First-principles data

monoclinic silicon monoarsenide (C2/m) / r²SCAN+rVV10 shifted to the HSE06 gap / refractive index at 589 nm (at 35° from c) 3.53 / refractive index at 589 nm (at 52° from a) 3.59 / refractive index at 589 nm (along b) 3.67
Ruddlesden–Popper antiperovskite Li₇O₂Br₃ / PET-OMat-S (machine-learned potential) / lowest optical phonon at the zone centre (negative if imaginary) 69.32 cm⁻¹ / mean lattice thermal conductivity at 300 K 1.742 W/(m K) / lattice thermal conductivity across the c axis at 300 K 2.079 W/(m K) / lattice thermal conductivity along the c axis at 300 K 1.067 W/(m K) / mean lattice thermal conductivity at 300 K with a single isotope of each element 1.757 W/(m K)